Simulation summary

Fm-3m TiN(100) on Cmce Ba5Sb4(100) was studied in r2SCAN+rVV10 with HSE06 band edges (remark: this method failed a lab check: a barrier's change between two metals on one substrate), where its electron barrier equals 0.200 eV and its hole barrier equals 0.514 eV.
Within r2SCAN with HSE06 band edges, Hf3Rh5 on GaSb(001) (remark: this method failed its lab check) is found to have an electron barrier of 0.34 eV and a hole barrier of 0.19 eV.